We ran r2SCAN on LaPO4 (lanthanum phosphate) (space group I4_1/a) and found that its conventional cell volume is 295.6 Å³, its number of atoms in the cell is 24 and its volume per atom is 12.31 Å³. When Th2S3 (thorium sesquisulfide) (space group Pnma) is calculated with PET-OMat (a learned potential that was trained on PBE), at its own relaxed structure and not DFT's, the conventional cell volume (20 atoms) is 466.8 Å³. When PtIrW2 (space group I4/mmm) is calculated with r2SCAN+SOC, the conventional cell volume is 120.3 Å³ and the number of formula units Z is 2. We ran r2SCAN on RhSn2 (space group I4/mcm) and found that its conventional cell volume (Z = 4) is 236.4 Å³ and its volume per atom is 19.70 Å³. We ran r2SCAN on cubic barium zirconate (space group Pm-3m) and found that its conventional cell volume is 74.35 Å³ and its number of formula units Z is 1. When anti-CdI2-type tantalum hemicarbide is calculated with PBE, the conventional cell volume (3 atoms) is 41.83 Å³. We ran MACE-MPA-0 (machine-learned potential) on Mn4UP2 (space group P4_2/mnm) and found that its conventional cell volume is 178.8 Å³, its number of formula units Z is 2 and its volume per atom is 12.77 Å³. When CuAlCl4 (cuprous aluminum tetrachloride) (space group Pmn2_1) is calculated with r2SCAN+rVV10, the conventional cell volume is 278.5 Å³ and the number of atoms in the cell is 12. When Fe2Se3 (space group Cc) is calculated with r2SCAN, the conventional cell volume is 494.0 Å³ and the number of formula units Z is 4. When Sn16In31NiSe16 (space group P2) is calculated with r2SCAN+rVV10, the conventional cell volume (Z = 1) is 2049 Å³ and the volume per atom is 32.02 Å³. When VTaSnS6 (space group P-31c) is calculated with rev-vdW-DF2, the conventional cell volume is 368.0 Å³ and the number of formula units Z is 2. We ran MACE-MPA-0 (machine-learned potential) on SnMnTl2Se4 (space group I-42m) and found that its conventional cell volume (16 atoms) is 470.8 Å³ and its volume per atom is 29.42 Å³. When LiNi6Si4 (space group P-6m2) is calculated with r2SCAN, the conventional cell volume is 130.6 Å³ and the number of atoms in the cell is 11. When GaFeTb3S7 (space group P6_3) is calculated with PBE, the conventional cell volume (24 atoms) is 495.4 Å³ and the volume per atom is 20.64 Å³. When Ag3PSe4 (space group Pmn21) is calculated with r2SCAN, the conventional cell volume is 390.1 Å³, the number of atoms in the cell is 16 and the volume per atom is 24.38 Å³. When Ga2Sc3In2N7 (space group I4mm) is calculated with r2SCAN, the conventional cell volume (Z = 2) is 317.9 Å³. We ran HSE06 on Rh3Fe4Zn4SiO16 (space group P-1) and found that its conventional cell volume (28 atoms) is 296.0 Å³. We ran SevenNet-l3i5 (machine-learned potential) on rhombohedral barium bismuthate (space group R-3) and found that its conventional cell volume (hexagonal axes) is 517.0 Å³, its number of atoms in the cell is 30 and its volume per atom is 17.23 Å³. When InPdPtY (space group F-43m) is calculated with r2SCAN+SOC, the conventional cell volume (Z = 4) is 307.2 Å³. When Pd2TaP2 (space group P-3m1) is calculated with HSEsol, the conventional cell volume (Z = 1) is 76.22 Å³ and the volume per atom is 15.24 Å³. We ran PBE on Zn2Mg2S3Se (space group Pm) and found that its conventional cell volume is 179.9 Å³, its number of formula units Z is 1 and its volume per atom is 22.49 Å³. We ran r2SCAN on α-B (space group R-3m) and found that its conventional cell volume (hexagonal axes) is 260.2 Å³, its number of atoms in the cell is 36 and its volume per atom is 7.229 Å³. When Co5Mn6Ge (space group Cmmm) is calculated with r2SCAN, the conventional cell volume (Z = 2) is 290.9 Å³. We ran SevenNet-0 (machine-learned potential) on HfTiO4 (hafnium titanate) (space group Pmc2_1) (remark: doubtful) and found that its conventional cell volume is 228.6 Å³, its number of atoms in the cell is 12 and its volume per atom is 19.05 Å³. We ran r2SCAN on Ta12Li3O31 (space group Pm) and found that its conventional cell volume (46 atoms) is 587.4 Å³ and its volume per atom is 12.77 Å³. We ran r2SCAN on InCr2 (space group I4/mmm) and found that its conventional cell volume is 85.99 Å³ and its number of atoms in the cell is 6. When La2TiGaO6 (space group P4/mmm) is calculated with MACE-MPA-0 (machine-learned potential), the conventional cell volume (Z = 1) is 121.6 Å³. When La6AgGa5 (space group Immm) is calculated with r2SCAN, the conventional cell volume is 651.4 Å³, the number of atoms in the cell is 24 and the volume per atom is 27.14 Å³. We ran r2SCAN+rVV10 on Ga2BaH2 (space group P-3m1) and found that its conventional cell volume is 85.90 Å³ and its number of formula units Z is 1. We ran SCAN on CsI (cesium iodide) (space group Fm-3m) and found that its conventional cell volume is 466.7 Å³ and its number of atoms in the cell is 8. When VHf3C2Si2 (space group P3m1) is calculated with r2SCAN+rVV10, the conventional cell volume (8 atoms) is 114.6 Å³. When Al2BaTe4 (space group I422) is calculated with PET-OMat-S (machine-learned potential), the conventional cell volume is 513.3 Å³ and the number of formula units Z is 2.